Calculated properties

Formula  Space group  System  Theory  Remark  Result
HfO2  -  K migration by the interstitial mechanism, monoclinic, charge +1  DFT-HSE06  this method missed its lab check  migration barrier (along [0 1 0]) 2.26 eV
β-Ga2O3  -  interstitial P (P_i) diffusion, charge state +5  DFT-HSE06  In r2SCAN a form with the displaced host atom further from the guest, or the host further rearranged, lies up to 0.2 eV below the lowest compact form; this method missed its lab check  migration barrier (along [0 1 0]) 2.34 eV
MgO  Fm-3m  B migration by the interstitial mechanism, rock-salt, charge -1, unpaired electrons: 2  DFT-r2SCAN  -  migration barrier (in all three dimensions) 3.04 eV
zincblende ZnTe  -  interstitial Pd (Pd_i) diffusion, charge state 0  DFT-HSE06  this method missed its lab check  migration barrier (in all three dimensions) 0.21 eV
Ruddlesden–Popper Sr3Ru2O7  Ccce  interstitial O (O_i) diffusion, path: the easiest  r2SCAN on a learned potential's paths  -  migration barrier 1.17 eV
zincblende AlAs  -  interstitial Sn (Sn_i) diffusion, charge state 0  RPA+ on r2SCAN's orbitals  -  migration barrier (in all three dimensions) 0.78 eV
Sc2O3  Ia-3  Fe migration by the vacancy mechanism, bixbyite, on Sc's site, paired with a vacancy of Sc, charge -3, unpaired electrons: 5  DFT-r2SCAN  -  migration barrier (in all three dimensions) 2.31 eV; top of the highest hop in which the guest moves 1.86 eV
Al2O3  -  O migration by the vacancy mechanism, corundum, charge +2  DFT-r2SCAN  not checked against measurements  migration barrier (one hop, over the shortest distance, 2.53 Å) 1.03 eV
α-quartz GeO2  -  interstitial Ag (Ag_i) diffusion, charge state +1  DFT-HSE06  this method missed its lab check  migration barrier (along [0 0 1]) 0.15 eV
wurtzite BeO  P63mc  interstitial Ti (Ti_i) diffusion, charge state +4  DFT-r2SCAN  In r2SCAN another form that isn't compact lies up to 0.1 eV below the one that the barrier counts from  migration barrier (within the (0 0 1) plane) 2.04 eV; upper bound on the migration barrier (in all three dimensions) 2.20 eV
Nd3Si2S8Br  C2/c  migration of the Br vacancy, ion charge: -1, path: the easiest  r2SCAN on a learned potential's paths  -  migration barrier 1.66 eV
monoclinic ZrO2  -  interstitial Fe (Fe_i) diffusion, charge state +3, unpaired electrons: 3  RPA+ on HSE06's orbitals  If the spin changes on the way, to 5 unpaired electrons, the barrier in r2SCAN could be as low as 2.87 eV; If the spin changes on the way, to 5 unpaired electrons, the barrier in HSE06 could be as low as 2.59 eV; this method missed its lab check  migration barrier (along [1 0 1]) 3.15 eV
wurtzite ZnO  P63mc  interstitial C (C_i) diffusion, charge state +4  DFT-r2SCAN  -  migration barrier (within the (0 0 1) plane) 1.48 eV; upper bound on the migration barrier (in all three dimensions) 1.62 eV
HgCdTe2  P-4m2  Te migration by the vacancy mechanism, charge: -2, path: the easiest  HSE06 on a learned potential's paths  -  migration barrier 1.00 eV
wurtzite AlN  -  V_N-mediated C_N diffusion, charge state 0  RPA+ on HSE06's orbitals  this method missed its lab check  migration barrier (within the (0 0 1) plane) 5.09 eV
β-Si3N4  -  interstitial Ga (Ga_i) diffusion, charge state +1  RPA+ on HSE06's orbitals  In this method r2SCAN's two structures are level within 0.03 eV, so they probably aren't its own minimum and saddle, and its own barrier may be higher; this method missed its lab check  migration barrier (along [0 0 1]) 0.03 eV
bcc Nb  Im-3m  V_Nb-mediated Re_Nb diffusion  DFT-r2SCAN  -  migration barrier (in all three dimensions) 1.92 eV; top of the highest hop in which the guest moves 1.92 eV; activation energy of diffusion 4.57 eV; vacancy formation energy 2.82 eV; solute-vacancy binding energy (positive if they attract) 0.18 eV
Sr3La(CN2)2F5  Cm  migration of the F vacancy, ion charge: -1, path: the easiest  HSE06 on a learned potential's paths  -  migration barrier 0.64 eV
zincblende BN  F-43m  interstitial Br (Br_i) diffusion, charge state +1  DFT-HSE06  -  migration barrier (in all three dimensions) 5.77 eV
rutile TiO2  -  migration of the O vacancy, charge state +2  DFT-r2SCAN  not checked against measurements  migration barrier (one hop, over the second shortest distance, 2.78 Å) 1.20 eV
kesterite Cu2ZnGeS4  -  migration of the Cu vacancy, ion charge: 1, path: the easiest  r2SCAN on a learned potential's paths  -  migration barrier 1.01 eV
zincblende GaAs  F-43m  interstitial Pd (Pd_i) diffusion, charge state 0  DFT-HSE06  -  migration barrier (in all three dimensions) 0.07 eV
bulk 2H-WS2  P63/mmc  interstitial Mg (Mg_i) diffusion, charge state +2  DFT-HSE06  -  migration barrier (within the (0 0 1) plane) 1.05 eV
Y2O3  -  C migration by the interstitial mechanism, bixbyite, charge -2  RPA+ on r2SCAN's orbitals  this method missed its lab check  migration barrier (along [0 1 0]) 1.38 eV